Simulation summary

1. Rb3Na8Ca2H7 [I4/mmm, No. 139]: r2SCAN meta-GGA ρ 1.58 g/cm³, formation energy ΔEcp relative to the most competing phases 30 meV per atom, cohesive energy Ec 1.83 eV/atom, density of states at the Fermi level 0.23 per eV per atom